## BaMg2Zn2 (Cmmm, No. 65)
HSE12s results
unit cell volume: 265.4 Å³
number of atoms in the cell: 10

## AuYTe2 (R3m)
vdW-DF-C09 results
unit cell volume (hexagonal axes): 384.8 Å³
number of formula units Z: 3
volume per atom: 32.07 Å³